{"compound": "PbTiO3", "space_group": "R-3", "expt.": "PbTiO3 (P4mm): electronic permittivity = 7 (300 K)", "method": "r2SCANh", "electronic permittivity": 4.64, "lowest optical vibration at Γ [cm⁻¹]": 59, "highest vibration at Γ, with the longitudinal shift [cm⁻¹]": 744}
{"compound": "La5Ni6Ga11", "space_group": "Cmmm", "method": "r2SCAN", "volume [Å³ per atom]": 18.3}